Calculations on monoclinic Tl2CaThSe4 [P2/m, #10] with r2SCAN+rVV10 yield an electron effective mass mn* (density of states) of 3.4 m_e, a CB effective density of states at 300 K of 1.6e+20 cm⁻³, an energy offset of the second conduction band from the first of 0.28 eV, a mh of 0.40 m_e, a hole DOS mass mdh of 0.44 m_e and a valence band effective density of states Nv at 300 K of 7.2e+18 cm⁻³.

With r2SCAN+rVV10, we obtain for In5S4 [Pa-3] an electron effective mass mn* (density of states) of 9.8 m_e, a CB effective density of states at 300 K of 7.7e+20 cm⁻³, an energy offset of the second conduction band from the first of 0.00 eV, a mh of 2.9 m_e, a hole DOS mass mdh of 5.3 m_e and a valence band effective density of states Nv at 300 K of 3.1e+20 cm⁻³.

With r²SCAN, we obtain for orthorhombic BiNbO4 [Cmc21, #36] an electron effective mass mn* (density of states) of 2.6 m_e, a CB effective density of states at 300 K of 1e+20 cm⁻³, an energy offset of the second conduction band from the first of 0.21 eV, a mh of 2.2 m_e, a hole DOS mass mdh of 4.4 m_e and a valence band effective density of states Nv at 300 K of 2.3e+20 cm⁻³.

With r²SCAN, we obtain for orthorhombic Ca5Ga2P6 [Pbam, #55] an electron effective mass mn* (density of states) of 0.77 m_e, a CB effective density of states at 300 K of 1.7e+19 cm⁻³, an energy offset of the second conduction band from the first of 0.00 eV, a mh of 0.60 m_e, a hole DOS mass mdh of 2.4 m_e and a valence band effective density of states Nv at 300 K of 9.1e+19 cm⁻³.

With r2SCAN+rVV10, we obtain for monoclinic Na3La2PuSe6 [C2/m, #12] an electron effective mass mn* (density of states) of 13 m_e, a CB effective density of states at 300 K of 1.2e+21 cm⁻³, an energy difference from the first conduction band to the next with the same spin of 0.00 eV, an absolute energy difference between the majority- and minority-spin conduction band edges of 0.64 eV, a hole DOS mass mdh of 11 m_e and a valence band effective density of states Nv at 300 K of 9.6e+20 cm⁻³.

Calculations on orthorhombic Cs2RhVS4 [Fddd, #70] with r2SCAN+rVV10 yield an electron effective mass mn* (density of states) of 18 m_e, a CB effective density of states at 300 K of 2e+21 cm⁻³, an energy difference from the first conduction band to the next with the same spin of 0.00 eV, a mh of 2.0 m_e, a hole DOS mass mdh of 2.8 m_e and a valence band effective density of states Nv at 300 K of 1.2e+20 cm⁻³.

With r2SCAN+rVV10, we obtain for monoclinic C8H17N3O5 [P21, #4] an electron effective mass mn* (density of states) of 6.6 m_e, a CB effective density of states at 300 K of 4.3e+20 cm⁻³, an energy offset of the second conduction band from the first of 0.04 eV, a mh of 25 m_e, a hole DOS mass mdh of 17 m_e and a valence band effective density of states Nv at 300 K of 1.8e+21 cm⁻³.

Calculations on monoclinic In3SbS6 [P21/m, #11] with r2SCAN+rVV10 yield an electron effective mass mn* (density of states) of 1.4 m_e, a CB effective density of states at 300 K of 4e+19 cm⁻³, an energy offset of the second conduction band from the first of 0.00 eV, a mh of 2.1 m_e, a hole DOS mass mdh of 3.3 m_e and a valence band effective density of states Nv at 300 K of 1.5e+20 cm⁻³.

With r2SCAN+rVV10, we obtain for orthorhombic Na3Ba2EuBiSb2 [Amm2, #38] an electron effective mass mn* (density of states) of 0.29 m_e, a CB effective density of states at 300 K of 4e+18 cm⁻³, an energy difference from the first conduction band to the next with the same spin of 0.29 eV, an absolute energy difference between the majority- and minority-spin conduction band edges of 0.17 eV, a mh of 14 m_e and a hole DOS mass mdh of 5.6 m_e.

Calculations on monoclinic Ca2CeThAs4 [P2/m, #10] with r2SCAN+rVV10 yield an electron effective mass mn* (density of states) of 12 m_e, a CB effective density of states at 300 K of 1e+21 cm⁻³, an energy offset of the second conduction band from the first of 0.04 eV, a mh of 1.0 m_e, a hole DOS mass mdh of 1.5 m_e and a valence band effective density of states Nv at 300 K of 4.5e+19 cm⁻³.

With r2SCAN+rVV10, we obtain for monoclinic Sr2In3PaSe6 [C2/m, #12] an electron effective mass mn* (density of states) of 15 m_e, a CB effective density of states at 300 K of 1.4e+21 cm⁻³, an energy offset of the second conduction band from the first of 0.04 eV, a mh of 0.63 m_e, a hole DOS mass mdh of 0.67 m_e and a valence band effective density of states Nv at 300 K of 1.4e+19 cm⁻³.

Calculations on Sr2Al2SiO7 [P21] with r²SCAN yield an electron effective mass mn* (density of states) of 0.44 m_e, a CB effective density of states at 300 K of 7.4e+18 cm⁻³, an energy offset of the second conduction band from the first of 1.89 eV, a mh of 6.6 m_e, a hole DOS mass mdh of 8.0 m_e and a valence band effective density of states Nv at 300 K of 5.7e+20 cm⁻³.